orthorhombic TaO(AsO$_{4}$) [P2$_{1}$2$_{1}$2$_{1}$]; r²SCAN; energy of formation: -2.22 eV/atom
4H-PbI2 [P63mc]; optB86b-vdW; density: 6.04 g/cm³; energy above competing phases: -630 meV/atom; vs measured: PbI2 (P-3m1): density = 6.2 g/cm³ (300 K)
LaNi5 [F-43m], double counting: fixed, kelvin: 600; PBEsol+DMFT at 600 K with a fixed double counting; magnetic ions' share of the states at the poorer edge of the gap by DMFT, taken as 0 if there is no gap or a wide band sets it: 0.0 %
monoclinic Cr(BF$_{4}$)F [C2]; HSE06; narrowing of the HSE06 gap on aligning the spins: 0.47 eV; HSE06 gap with parallel spins: 3.92 eV
rhombohedral NaEuS$_{2}$ [R-3m]; r²SCAN (remark: the magnetic order is undecided); largest atomic moment: 6.32 μB; magnetisation: 0.73 T; size of the spin polarisation at Fermi level: 100 %; lead of parallel spins over the best other order: 3 meV per magnetic atom
hexagonal ReIrB$_{4}$ [P-6m2]; LDA; depth of absorption at 30.4 nm by TDDFT: 25.2 nm; depth of absorption at 58.4 nm by TDDFT: 5.7 nm; reflectance at 30.4 nm by TDDFT: 1.27 %; reflectance at 58.4 nm by TDDFT: 39.8 %
rhombohedral Cs$_{3}$C$_{8}$ [R-3m]; r²SCAN+rVV10; net moment: 0.00 μB/atom
TiMnSn [Cmmm]; r²SCAN; density: 6.90 g/cm³; cohesive energy: 3.95 eV/atom; states at Fermi level: 0.507 per eV per atom
cubic magnesium germanide, pressurized to 1.5 GPa; PBEsol; longitudinal speed of sound in a polycrystal: 6.089 km/s; transverse speed of sound in a polycrystal: 3.754 km/s; elastic Debye temperature: 447.7 K; vs measured: Mg2Ge (Fm-3m) at ambient pressure: Debye temperature = 363 K (300 K)
Hf3CoCu2Al3 [P-62m]; r²SCAN; density: 9.38 g/cm³; cohesive energy: 5.19 eV/atom; states at Fermi level: 0.58 per eV per atom
BaAl2Se4 [I422]; r²SCAN; density: 4.13 g/cm³; cohesive energy: 4.28 eV/atom; vs measured: BaAl2Se4 (P4/nnc): density = 4.18 g/cm³ (directly measured density)
rhombohedral Ba$_{5}$Se$_{3}$Cl$_{4}$ [R-3m]; r²SCAN+rVV10; theoretical band gap: 3.17 eV
tetragonal mercuric fluoride [P4$_{2}$/mnm]; HSE06; theoretical band gap: 2.81 eV
orthorhombic ordered YRe$_{2}$Si$_{0.5}$Ge$_{0.5}$C [Amm2]; PET-MAD-S 1.6 (machine-learned potential); elastic Debye temperature: 343.7 K
rhombohedral ZrSnO$_{3}$ [R3m]; r²SCAN+rVV10; density: 5.90 g/cm³; cohesive energy: 6.28 eV/atom
AgMoO2(AsO4) [P212121]; r²SCAN with independent particles and HSE06's gap, at 589 nm; birefringence at 589 nm, if that lies below the direct gap: 0.226; refractive index at 589 nm, if that lies below the direct gap: 2.16